With r2SCAN+D4, we obtain for CsHgBiF6 (P312) a formation enthalpy of -2.3 eV atom⁻¹. With AM05, we obtain for orthorhombic ordered CaCdSi$_{0.5}$Ge$_{0.5}$ (Imma, #74) (remark: doubtful: it includes the strain energy of another functional's geometry) a formation enthalpy of -0.4 eV atom⁻¹. With r2SCAN0, we obtain for orthorhombic Ga$_{2}$GeNa$_{2}$S$_{6}$ (Fdd2, #43) a formation enthalpy of -1.0 eV atom⁻¹. With PBEsol, we obtain for monoclinic ordered HfTe$_{0.25}$Se$_{0.75}$ (Cc, #9) (38% unlike-species pairs, Cc ordering) a formation enthalpy of -1.1 eV atom⁻¹.